Task: estimate the HSE06 result for rhombohedral BaLa$_{2}$Fe (R3m).
Answer: unit cell volume (hexagonal axes) 442.9 Å³ and number of atoms in the cell 12

Q: What does r²SCAN give for monoclinic YHOSe (P2$_{1}$/m)?
A: The unit cell volume is 134.2 Å³ and the number of atoms in the cell is 8.

Task: estimate the BEEF-vdW result for tetragonal ordered Ti$_{3}$Mo$_{0.5}$W$_{1.5}$Al (I4mm).
Answer: unit cell volume (24 atoms) 388.8 Å³ and volume per atom 16.20 Å³

Q: What does r²SCAN give for monoclinic MoAl$_{2}$ (P2/m)?
A: The unit cell volume is 91.54 Å³ and the number of formula units Z is 2.

Task: estimate the r²SCAN result for hexagonal KCaCO$_{3}$F (P$\bar{6}$m2).
Answer: conventional cell volume (Z = 1) 100.1 Å³

Task: estimate the r²SCAN result for NbOF (P-1).
Answer: conventional cell volume (24 atoms) 329.8 Å³

Task: estimate the HSEsol result for tetragonal TiV$_{5}$Sb$_{2}$ (P$\bar{4}$m2).
Answer: unit-cell volume 116.8 Å³ and number of formula units Z 1

Task: estimate the optB88-vdW result for TiWS3Se (P3m1).
Answer: volume of the conventional unit cell 236.0 Å³, number of formula units Z 2 and volume per atom 19.67 Å³

Q: What does r²SCAN give for monoclinic TiAlV$_{2}$C$_{4}$ (C2/m)?
A: The unit cell volume (Z = 2) is 148.9 Å³.

Task: estimate the HSE06 result for monoclinic Zn$_{2}$ScPd$_{2}$ (C2/m).
Answer: cell volume V (Z = 2) 160.9 Å³ and volume per atom 16.09 Å³

Task: estimate the r²SCAN+SOC result for trigonal Ag$_{2}$LaAs$_{2}$ (P$\bar{3}$m1).
Answer: volume of the unit cell (5 atoms) 116.6 Å³ and volume per atom 23.32 Å³

Q: What does r²SCAN+rVV10 give for tetragonal Bi$_{2}$B$_{3}$Br$_{3}$ (I4/mcm)?
A: The volume of the unit cell is 3491 Å³ and the number of atoms in the cell is 128.

Q: What does HSE06 give for scheelite-type CaMoO$_{4}$?
A: The unit cell volume (Z = 4) is 314.6 Å³.

Q: What does PBEsol give for Mg7ZnSi4 (P-43m)?
A: The unit cell volume is 245.5 Å³ and the number of formula units Z is 1.

Q: What does r²SCAN+SOC give for Ir7Ga (Fm-3m)?
A: The conventional cell volume is 454.0 Å³, the number of atoms in the cell is 32 and the volume per atom is 14.19 Å³.

Q: What does PBE give for simple cubic Bi (Pm$\bar{3}$m)?
A: The unit cell volume (1 atom) is 35.21 Å³ and the volume per atom is 35.21 Å³.